Simulation summary

compound; system; theory; remark; spread (1σ) across sites of the vertical defect level above Ev for charge -2 to -1 [eV]
melt-quenched amorphous Zr0.1818Al0.1818O0.6364; C atom occupying an O site; HSE06; "this method missed its lab check; a learned potential made the glass"; 0.56